HfZrO4 (P-1), N on O's site, site 2i at 0.43 0.17 0.34 by hybrid DFT (HSE06) (remark: further charges may be stable) → emission linewidth at 300 K for electron capture by the 0 charge state 0.67 eV
cuspidine-type Ga<sub>2</sub>Pr<sub>4</sub>O<sub>9</sub>, Mg<sub>Ga</sub> defect, site 4e at 0.15 0.19 0.62 by r²SCAN with HSE06 band edges (remark: further charges may be stable) → emission linewidth at 300 K for electron capture by the 0 charge state 0.68 eV
K2Ge(IO3)6 (R-3), N on O's site, site 18f at 0.08 0.16 0.1 by r²SCAN with HSE06 band edges → emission linewidth at 300 K for electron capture by the 0 charge state 0.67 eV
rhombohedral W<sub>2</sub>Ba<sub>3</sub>O<sub>9</sub> (#167), Ta<sub>W</sub> defect by r²SCAN with HSE06 band edges → emission linewidth at 300 K for electron capture by the 0 charge state 0.70 eV
wurtzite-derived Mg<sub>2</sub>SbN<sub>3</sub>, C<sub>N</sub> defect, site 4a at 0 0.35 0.88 by r²SCAN with HSE06 band edges (remark: further charges may be stable) → PL band width W(300 K) for hole capture by the -1 state 0.42 eV